Simulation summary

crystal, symmetry, theory, remark, result
Na2SrCdSb2, Pmc2_1, PET-MAD-S 1.6 (machine-learned potential), -, unit cell volume 352.6 Å³; number of atoms in the cell 12
Lu2In3P5, Cmc21, r2SCAN+rVV10, -, unit cell volume (Z = 4) 862.4 Å³
LaPt2In5, Immm, DFT-r2SCAN, -, unit cell volume (Z = 2) 367.8 Å³; volume per atom 22.99 Å³
Fr3HI2, P-3m1, DFT-HSE06, -, unit cell volume 321.1 Å³; number of formula units Z 1
InBNSb, R3m, DFT-PBEsol, -, unit cell volume (hexagonal axes) 205.7 Å³; number of formula units Z 3
Nb5CN4, R-3m, PET-MAD-S 1.6 (machine-learned potential), -, unit cell volume (hexagonal axes) 329.6 Å³; number of formula units Z 3
ordered Zr0.5Ti0.5O2, R-3m, PET-OMAD-S (machine-learned potential), -, "unit cell volume (hexagonal axes, 18 atoms) 179.2 Å³; volume per atom 9.957 Å³"
Ba2S3, I4_1md, SevenNet-l3i5 (machine-learned potential), -, unit cell volume 599.0 Å³; number of formula units Z 4; volume per atom 29.95 Å³
V3Cr, Fm-3m, SCAN, -, unit cell volume 200.3 Å³; number of formula units Z 4
GaAlAs2, Cm, AM05, -, unit cell volume (24 atoms) 549.1 Å³
ThP2Se6, P4_2/m, r2SCAN+rVV10, -, unit cell volume 522.0 Å³; number of formula units Z 2; volume per atom 29.00 Å³
AlIn5As4Sb2, C222, SevenNet-l3i5 (machine-learned potential), -, unit cell volume (24 atoms) 736.4 Å³
SiI2ClF5, P1, r2SCAN+D4, -, unit cell volume (Z = 1) 209.0 Å³; volume per atom 23.22 Å³
InCu3O2, P2, DFT-PBE, -, unit cell volume (12 atoms) 191.8 Å³
Cu2WS2Se2, P2, rev-vdW-DF2, -, unit cell volume 159.1 Å³; number of atoms in the cell 7
beta-TeO2, Pbca, PET-OMat-S+D3(BJ) (machine-learned potential), -, unit cell volume 364.9 Å³; number of atoms in the cell 24; volume per atom 15.21 Å³
CsCuO, I4/mmm, vdW-DF3-opt1, -, unit cell volume (24 atoms) 559.3 Å³
Pb2SeS, P4/mmm, DFT-PBEsol, -, unit cell volume 108.0 Å³; number of formula units Z 1
TiAg2Au, Fmmm, DFT-r2SCAN, -, unit cell volume (Z = 4) 274.0 Å³; volume per atom 17.12 Å³
CaYCo2Ge2, C2/m, PET-OMat-S (machine-learned potential), doubtful: it relaxed to a cell whose proportions differ from the given one's by over 8%, unit cell volume 232.0 Å³; number of atoms in the cell 12; volume per atom 19.33 Å³
Gd4CO4, R-3m, DFT-PBE, -, "unit cell volume (hexagonal axes, Z = 3) 413.6 Å³"
GaAl3PSbAs2, Amm2, DFT-PBE, -, unit cell volume 389.6 Å³; number of formula units Z 2
Ag3Cu4, Cm, EAM (force field), -, unit cell volume (Z = 2) 198.7 Å³; volume per atom 14.20 Å³
PbSn2ZnSe4, P4mm, DFT-r2SCAN, -, unit cell volume (Z = 1) 210.3 Å³